First-principles data

| crystal | space group | system | functional | remark | result |
|---|---|---|---|---|---|
| R-3m Sr₃V₂O₈(01-12) with a P2/c YTaO₄(001) overlayer | - | - | r²SCAN+rVV10 | - | work of separation 1.14 J/m²; shortest distance across 2.22 Å; interface dipole 1.11 eV |
| orthorhombic C₉H₇NS | P2₁2₁2₁ | - | r²SCAN+rVV10 | - | hole mass (along b) 9.3 m_e; hole mass (along c) 37 m_e |
| tetragonal HgP₂ | P4₃2₁2 | germanium substituting for phosphorus, site 8b at 0.19 0.71 0.43 | r²SCAN with HSE06 band edges | - | zero phonon line (electron capture at charge 0) 1.37 eV; relaxation energy (electron capture at charge 0) 0.16 eV; mean phonon energy (electron capture at charge 0) 20 meV; lower bound on the Huang Rhys factor (electron capture at charge 0) 7.9; classical barrier to nonradiative capture (electron capture at charge 0) 2.35 eV; emission peak if radiative (electron capture at charge 0) 1.21 eV |
| monoclinic Pd₂Ag₅Au₄ | P2/m | - | DFT (r2SCAN) | - | mean interband ε2 from 800 to 2500 nm 30 |
| tetragonal Fe₂RhAl₂ | I4/mmm | - | DFT (r2SCAN) | the magnetic order is undecided | largest atomic moment 2.56 μB; magnetisation 0.85 T; size of the spin polarisation at Fermi level 41 %; lead of parallel spins over the best other order 1 meV per magnetic atom |
| orthorhombic La₃As₂S | Immm | - | r²SCAN+rVV10 | - | interband ε2 (0.5 eV) 1.9; interband ε2 (0.75 eV) 0.48; interband ε2 (1 eV) 0.22; interband ε2 (1.25 eV) 0.13; interband ε2 (1.5 eV) 0.20; interband ε2 (2 eV) 4.3 |
| orthorhombic RhSi₂ | Cmce | - | DFT (r2SCAN) | - | mean Bader charge (Rh) -1.28 e; mean Bader charge (Si) 0.64 e |
| CuGeON | Pmc21 | - | DFT (r2SCAN) | - | shear modulus 47.9 GPa; Young's modulus 119 GPa; Poisson ratio 0.25; density 5.23 g/cm³; hydrostatic bulk modulus 73.1 GPa; universal anisotropy index 2.4 |
| cubic Mn₂NbSi | Fm-3m | - | DFT (r2SCAN) | - | interband ε2 (3 eV) 19; interband ε2 (5 eV) 15 |
| monoclinic C₃H₇ClN₆ | C2/m | - | r²SCAN+rVV10 | - | energy of formation -0.34 eV/atom |
| Ni₃Si₀.₅Ge₀.₅ | Pm-3m | chemically disordered alloy | DFT (r2SCAN) | - | mean nearest neighbour distances (Ni–Si) 2.46 Å; mean nearest neighbour distances (Ni–Ge) 2.49 Å |
| R-3 MgTiO₃(0001) on P6₃/mmc MoS₂(0001) | - | - | r²SCAN+rVV10 with HSE06 band edges | - | valence offset (film less substrate) -0.177 eV; conduction offset (film less substrate) 3.64 eV |